First-principles data

- TaScC2 (R-3m, rhombohedral): r2SCAN cell volume (hexagonal axes) 140.4 Å³, number of atoms in the cell 12
- ZnTlAs3O6 (R3): HSE03 unit-cell volume (hexagonal axes) 608.9 Å³, number of atoms in the cell 33
- V4WRu (Cmmm): PET-OMat-S (machine-learned potential) volume of the unit cell 165.8 Å³, number of atoms in the cell 12
- AlInCu2O4 (P-3m1, trigonal): LDA conventional cell volume 91.58 Å³, number of atoms in the cell 8, volume per atom 11.45 Å³
- hexagonal Ta5Si3 (P63/mcm): PBEsol volume of the conventional unit cell 251.8 Å³, number of atoms in the cell 16
- Pt2ZrSc (Fm-3m, cubic): r2SCAN unit cell volume 291.8 Å³, number of atoms in the cell 16
- Pb3Cd2S3Se2 (R-3m, rhombohedral): PBEsol volume of the unit cell (hexagonal axes) 727.1 Å³, number of formula units Z 3
- Ag3SbS4 (C2): r2SCAN+rVV10 cell volume V 370.4 Å³, number of atoms in the cell 16, volume per atom 23.15 Å³
- MoTa (Cmmm, orthorhombic): PET-OMAD-S (machine-learned potential) volume of the conventional unit cell 65.44 Å³, number of formula units Z 2, volume per atom 16.36 Å³
- ordered Cs0.5Li0.5N3 (Cmcm, orthorhombic): r2SCAN+rVV10 unit-cell volume (32 atoms) 596.2 Å³
- Al2GaAs3 (I-4m2, tetragonal): LDA conventional cell volume 268.4 Å³, number of atoms in the cell 12, volume per atom 22.36 Å³
- NbTi2C2N (Amm2): HSE06 volume of the unit cell 126.8 Å³, number of formula units Z 2
- InCd2CuSe4 (Cm, monoclinic): PET-OMat-S (machine-learned potential) unit cell volume 441.2 Å³, number of atoms in the cell 16, volume per atom 27.57 Å³
- ZnBa2Se3 (Pnma, orthorhombic): r2SCAN+rVV10 unit-cell volume (Z = 4) 709.2 Å³
- AlB (C2/m, monoclinic): r2SCAN unit cell volume (Z = 72) 1587 Å³
- RuBiO3 (R3m, rhombohedral): PBE cell volume V (hexagonal axes, 15 atoms) 201.7 Å³
- CdK2RbCsAs2 (R3m, rhombohedral): HSE06 unit-cell volume (hexagonal axes, 21 atoms) 903.5 Å³, volume per atom 43.02 Å³
- Ca2CdPBi (Cmc2_1, orthorhombic): r2SCAN cell volume (20 atoms) 542.9 Å³, volume per atom 27.15 Å³
- B2NP (P-6m2, hexagonal): PBE+D3(BJ) unit cell volume (4 atoms) 52.36 Å³, volume per atom 13.09 Å³
- Ru3Ni (P-6m2): PBEsol volume of the unit cell 50.88 Å³, number of formula units Z 1
- TiOHCl (Pmm2, orthorhombic): PBEsol volume of the unit cell 48.10 Å³, number of formula units Z 1
- stannite CdCu2GeS4: r2SCAN unit cell volume 316.3 Å³, number of formula units Z 2
- Cd2MgTe3 (Cmc2_1, orthorhombic): r2SCAN+D3(BJ) unit cell volume 819.3 Å³, number of formula units Z 4
- CdHgSTe (P3m1): PET-MAD-S 1.6 (machine-learned potential) unit-cell volume 121.2 Å³, number of formula units Z 1